CsLiMgH4 (R3m) by PET-MAD, harmonic, on a structure that the potential relaxed and DFT didn't → edge ratio ν_high/ν_low of the lowest-lying vibrational band gap predicted by an ML potential (1 for a gapless spectrum) 1.34, zero-point energy from a machine-learned potential 107.4 meV/atom, MLIP vibrational entropy S_vib at 298 K 114.1 J/(mol K)
CaIn₂O₂ (P-3m1) by PET-MAD, harmonic, on a structure that the potential relaxed and DFT didn't → edge ratio ν_high/ν_low of the lowest-lying vibrational band gap predicted by an ML potential (1 for a gapless spectrum) 1.04, zero-point energy from a machine-learned potential 35.3 meV/atom, MLIP vibrational entropy S_vib at 298 K 173.5 J/(mol K)
Y₂NiSnSe₆ (P2₁/c) by PET-OMat, harmonic, on a structure that the potential relaxed and DFT didn't → edge ratio ν_high/ν_low of the lowest-lying vibrational band gap predicted by an ML potential (1 for a gapless spectrum) 1.04, zero-point energy from a machine-learned potential 23.6 meV/atom, MLIP vibrational entropy S_vib at 298 K 395 J/(mol K)
ScIrGe (Pnma), element: Ge by a learned potential, harmonic, on a structure that the potential relaxed and DFT didn't → edge ratio ν_high/ν_low of the lowest-lying vibrational band gap predicted by an ML potential (1 for a gapless spectrum) 1, zero-point energy from a machine-learned potential 34.4 meV/atom, MLIP vibrational entropy S_vib at 298 K 93.0 J/(mol K), centroid of the Ge partial VDOS from a machine-learned force field (MLFF) 213 cm-1, rms displacement of Ge along one axis at 298 K from a machine-learned potential 0.066 Å
LiMgBi (F-43m) by a learned potential, harmonic, on a structure that the potential relaxed and DFT didn't → edge ratio ν_high/ν_low of the lowest-lying vibrational band gap predicted by an ML potential (1 for a gapless spectrum) 1.97, zero-point energy from a machine-learned potential 33.2 meV/atom, MLIP vibrational entropy S_vib at 298 K 102.6 J/(mol K)
ScAlSiO5 (P21/c) by PET-MAD, harmonic, on a structure that the potential relaxed and DFT didn't → edge ratio ν_high/ν_low of the lowest-lying vibrational band gap predicted by an ML potential (1 for a gapless spectrum) 1.03, zero-point energy from a machine-learned potential 87.7 meV/atom, MLIP vibrational entropy S_vib at 298 K 120.0 J/(mol K)
NiAlAsSe (P3m1) by PET-MAD, harmonic, on a structure that the potential relaxed and DFT didn't → edge ratio ν_high/ν_low of the lowest-lying vibrational band gap predicted by an ML potential (1 for a gapless spectrum) 1, zero-point energy from a machine-learned potential 36.7 meV/atom, MLIP vibrational entropy S_vib at 298 K 124.0 J/(mol K)
HfGeS₃ (Pnma) by a learned potential, harmonic, on a structure that the potential relaxed and DFT didn't → edge ratio ν_high/ν_low of the lowest-lying vibrational band gap predicted by an ML potential (1 for a gapless spectrum) 1.17, zero-point energy from a machine-learned potential 37.8 meV/atom, MLIP vibrational entropy S_vib at 298 K 156.5 J/(mol K)
Cu₂SiO₃(SeO₃) (P-1) by PET-OMat, harmonic, on a structure that the potential relaxed and DFT didn't → edge ratio ν_high/ν_low of the lowest-lying vibrational band gap predicted by an ML potential (1 for a gapless spectrum) 1.03, zero-point energy from a machine-learned potential 70.7 meV/atom, MLIP vibrational entropy S_vib at 298 K 209 J/(mol K)
Ge₂Te (Cmcm) by PET-MAD, harmonic, on a structure that the potential relaxed and DFT didn't → edge ratio ν_high/ν_low of the lowest-lying vibrational band gap predicted by an ML potential (1 for a gapless spectrum) 1, zero-point energy from a machine-learned potential 28.0 meV/atom, MLIP vibrational entropy S_vib at 298 K 115.8 J/(mol K)
CoHf₂O₅ (Cmc2₁) by PET-OMat, harmonic, on a structure that the potential relaxed and DFT didn't → edge ratio ν_high/ν_low of the lowest-lying vibrational band gap predicted by an ML potential (1 for a gapless spectrum) 1, zero-point energy from a machine-learned potential 63.6 meV/atom, MLIP vibrational entropy S_vib at 298 K 162.4 J/(mol K)
Zr₂Zn₂Sn (P-62m) by PET-MAD, harmonic, on a structure that the potential relaxed and DFT didn't → edge ratio ν_high/ν_low of the lowest-lying vibrational band gap predicted by an ML potential (1 for a gapless spectrum) 1, zero-point energy from a machine-learned potential 26.8 meV/atom, MLIP vibrational entropy S_vib at 298 K 182.0 J/(mol K)